[DFT-r2SCAN] lanthanum ferrite in Pm-3m (remark: doubtful): conventional cell volume = 58.95 Å³, number of atoms in the cell = 5, volume per atom = 11.79 Å³
[DFT (LDA)] ordered Al0.25Ga0.75P in Cm: cell volume = 316.5 Å³, number of atoms in the cell = 16
[DFT-PBEsol] Nb4AlC3 MAX phase: volume of the unit cell = 203.4 Å³, number of formula units Z = 2
[SevenNet-l3i5 (machine-learned potential)] Y3Se in C2/m: unit-cell volume (Z = 2) = 229.7 Å³, volume per atom = 28.71 Å³
[GAM] TaVCN in P-3m1: unit cell volume (8 atoms) = 81.01 Å³
[r2SCAN+D3(BJ)] Y2ScIrGa3Sn2 in Amm2: cell volume V = 371.8 Å³, number of atoms in the cell = 18, volume per atom = 20.66 Å³
[DFT-r2SCAN] NiPt5 in C2/m: unit cell volume (12 atoms) = 177.1 Å³
[BEEF-vdW] Ga2TeS in P-3m1: volume of the conventional unit cell = 457.7 Å³, number of formula units Z = 4, volume per atom = 28.61 Å³
[DFT-PBEsol] CdHgZn2P2Br2 in Pmm2: unit cell volume = 206.6 Å³, number of formula units Z = 1
[TPSS] TiNbCrN3 in Imm2: conventional cell volume (12 atoms) = 118.5 Å³, volume per atom = 9.879 Å³
[DFT-PBEsol] MgScPt4Ga2 in Amm2: cell volume (16 atoms) = 254.4 Å³, volume per atom = 15.90 Å³
[DFT-r2SCAN] Ta2V3N5 in P-6m2: unit cell volume = 94.87 Å³, number of formula units Z = 1